Simulation summary

When CaAgTaS4 [Cmcm] is calculated with r2SCAN+rVV10, the ΔE_hull is 78 meV per atom, the cohesion energy is 4.93 eV per atom, the theoretical density is 4.37 g/cm3 and the formation energy with SOC is -1.212 eV per atom.

When trigonal BaCaCr2O8 [No. 164] is calculated with r²SCAN, the ΔE_hull is 41 meV per atom, the cohesion energy is 5.33 eV per atom and the theoretical density is 3.27 g/cm3.

We ran r²SCAN on monazite-type EuPO4 and found that its ΔE_hull is 0.0 meV per atom, its cohesion energy is 5.79 eV per atom and its theoretical density is 5.75 g/cm3.

When triclinic Na2YbP2O7 [No. 2] is calculated with r²SCAN, the ΔE_hull is 56 meV per atom, the cohesion energy is 5.21 eV per atom, the theoretical density is 4.09 g/cm3 and the formation energy with SOC is -2.634 eV per atom.

When monoclinic HgGe4I8 [No. 12] is calculated with r2SCAN+rVV10, the ΔE_hull is 83 meV per atom, the cohesion energy is 2.41 eV per atom, the theoretical density is 4.62 g/cm3 and the formation energy with SOC is -0.194 eV per atom.

When triclinic CaFe2NpO6 [No. 1] is calculated with r2SCAN+U, the ΔE_hull is 118 meV per atom, the theoretical density is 6.32 g/cm3 and the formation energy with SOC is -2.580 eV per atom.

We ran r²SCAN on LiCuZrSe3 [P21/m] and found that its ΔE_hull is 6 meV per atom, its cohesion energy is 4.33 eV per atom and its theoretical density is 5.25 g/cm3.

When monoclinic Cs3Pb2CuCl9 [No. 12] is calculated with r2SCAN+U+rVV10, the ΔE_hull is 20 meV per atom, the theoretical density is 4.26 g/cm3 and the formation energy with SOC is -1.597 eV per atom.

We ran r²SCAN on tetragonal SrZnBiF [No. 129] and found that its ΔE_hull is 14 meV per atom, its cohesion energy is 3.47 eV per atom, its theoretical density is 6.94 g/cm3 and its formation energy with SOC is -1.842 eV per atom.

When tetragonal Gd2O2Te [No. 139] is calculated with r²SCAN, the ΔE_hull is 0.0 meV per atom, the cohesion energy is 6.39 eV per atom, the theoretical density is 7.95 g/cm3 and the formation energy with SOC is -3.185 eV per atom.

We ran r²SCAN on monoclinic PbZnTi2O6 [No. 15] and found that its ΔE_hull is 70 meV per atom, its cohesion energy is 5.60 eV per atom, its theoretical density is 5.25 g/cm3 and its formation energy with SOC is -2.501 eV per atom.

When orthorhombic C12H12N4NiO4 [No. 70] is calculated with r2SCAN+rVV10, the ΔE_hull is 154 meV per atom, the cohesion energy is 5.06 eV per atom and the theoretical density is 1.70 g/cm3.

We ran r²SCAN on monoclinic Li2AgNpO6 [No. 12] and found that its ΔE_hull is 72 meV per atom, its cohesion energy is 4.65 eV per atom, its theoretical density is 6.08 g/cm3 and its formation energy with SOC is -1.946 eV per atom.

When Sr3Ce2ThN6 [C2/m] is calculated with r²SCAN, the ΔE_hull is 3 meV per atom, the cohesion energy is 5.44 eV per atom, the theoretical density is 6.78 g/cm3 and the formation energy with SOC is -1.446 eV per atom.

When monoclinic BaBiBO4 [No. 11] is calculated with r²SCAN, the ΔE_hull is 79 meV per atom, the cohesion energy is 5.45 eV per atom, the theoretical density is 6.69 g/cm3 and the formation energy with SOC is -2.261 eV per atom.

When monoclinic CoAlTeO6 [No. 15] is calculated with r2SCAN+U, the ΔE_hull is 108 meV per atom, the theoretical density is 5.65 g/cm3 and the formation energy with SOC is -1.713 eV per atom.